DFT results

trigonal NbSnPtS6 [P3m1, trigonal], Al incorporated on the Pt sublattice, 1/4 substitution by hybrid DFT (HSE06) (remark: doubtful: it includes the strain energy of another functional's geometry) -> substitution energy E_sub -0.87 eV
In2SnBi2 [C2/m], Cd substituting for In (2-fold site), 1 in 12 by DFT-PBEsol -> substitution energy E_sub 0.13 eV
trigonal Ba3Ti2PbO9 [P-3m1, trigonal], Cl incorporated on the O sublattice (next to 2 Ti), 1/18 substitution by DFT-PBEsol -> substitution energy E_sub 2.29 eV
famatinite-type Cu3SbSe4, Mn incorporated on the Sb sublattice, 1/4 substitution by DFT (r2SCAN) -> substitution energy E_sub -1.19 eV
GeSi11C2 [R3m], O substituting for C (site 1 of 2), 1 in 6 by DFT-PBEsol -> substitution energy E_sub -4.32 eV
Y3ZnAl2 [P4/mmm], Si substituting for Al, 1 in 8 by hybrid DFT (HSE06) (remark: doubtful: it includes the strain energy of another functional's geometry) -> substitution energy E_sub -0.03 eV
nevskite (BiSe) [P-3m1, trigonal], Ag incorporated on the Bi sublattice (site 2 of 3), 1/18 substitution by mBEEF (remark: doubtful: it includes the strain energy of another functional's geometry) -> substitution energy E_sub 0.77 eV
tetragonal Nb5Se4 [I4/m, tetragonal], Cl incorporated on the Se sublattice, 1/12 substitution by PET-OMat-S (machine-learned potential) -> substitution energy E_sub 0.99 eV
CaS2O6, Sc incorporated on the Ca sublattice in a sheet, 1/4 substitution by SevenNet-0 (machine-learned potential) -> substitution energy E_sub -0.53 eV
Au4In3Sn3 [P3m1], Ag substituting for Au (site 1 of 4), 1 in 12 by DFT-PBEsol -> substitution energy E_sub 0.55 eV
B2 PdCu, Sb incorporated on the Pd sublattice, 1/16 substitution by r2SCAN+SOC (remark: doubtful: it includes the strain energy of another functional's geometry) -> substitution energy E_sub -0.36 eV
cubic Mo6IrCu [Pm-3, cubic], Li incorporated on the Cu sublattice, 1/4 substitution by DFT-PBEsol -> substitution energy E_sub 0.61 eV